First-principles data

intermetallic Ba2AgGa4Al3 (P-4m2) | r²SCAN | formation energy -0.39 eV per atom
Y1.5Sc4.5WO12 (R-3), chemically disordered alloy | r²SCAN | mixing energy 11.2 meV/atom | interaction parameter 0.190 eV per shared site | density 5.23 g/cm³ | volume above Vegard's law 0.4 %
intermetallic La3Mg4In4 (Immm) | r²SCAN | states at the Fermi level 0.32 per eV per atom
lithium aluminum germanide (LiAlGe) (F-43m) | r²SCAN | bulk modulus 62 GPa
YScTeSe (R3m) | r²SCAN | wavelength (dip in reflectance) 440 nm | reflectance (dip in reflectance) 23 %
cobalt platinum oxide (CoPt3O6) (Cmmm) | r²SCAN+U (remark: without LO-TO splitting) | highest zone-center phonon frequency 737 cm⁻¹
calcium manganese cobalt carbide (CaMnCoC2) (I-4m2) | r²SCAN | states at the Fermi level 0.51 per eV per atom
Mg2Pb3Se3S2 (Imm2), uniaxial strain ∥ [100]: -1.5% | LDA | calculated band gap 0.62 eV
barium gallium tantalum oxide (Ba4GaTaO8) (Cmmm) | r²SCAN | mean longitudinal polar phonon 62 meV
Ca3ZnON2 (P4/mmm) | HSE06 + SOC | undoped Seebeck coefficient (a, 900 K) 32 μV/K | undoped Seebeck coefficient (c, 900 K) -71 μV/K
KLaTiO4 (P4/nmm) | HSE | formation energy -3.10 eV per atom
Pb2Mg2S3Se (R-3m) | LDA (remark: doubtful: the cell isn't fully relaxed) | volume 21.6 Å³ per atom
strontium gold zinc germanide (Sr2Au3ZnGe4) (P-4m2) | PBEsol + SOC | plasma energy 4.4 eV | root mean square Fermi speed 0.65 ×10⁶ m/s | states of both spins at Fermi level 0.37 per eV per atom | electron phonon coupling lambda 0.59 | transport electron phonon coupling 0.56 | phonon energy below which half of the transport coupling lies 8.7 meV
strontium calcium manganese bromide (SrCa2MnBr8) (P2/m) | r²SCAN+U+rVV10 shifted to the HSE06 gap | onset of direct absorption at 1 per μm 5.39 eV | calculated onset above band gap 0.24 eV | onset of direct absorption at 10 per μm 5.71 eV | direct absorption at 589 nm 0.00 per μm | efficiency of an ideal solar cell 0.5 μm thick by direct absorption 0.0 %
thorium iridium bromide (Th2IrBr2) (R-3m) | r²SCAN+rVV10 | width of hyperbolic range 0.14 eV | mean interband ε2 from 800 to 2500 nm 9.5
yttrium iridium tin silicide (Y3Ir9Sn3Si2) (P-62m) | r²SCAN | reflectance (450 nm) 48 % | reflectance (550 nm) 54 % | reflectance (633 nm) 57 % | reflectance (650 nm) 56 %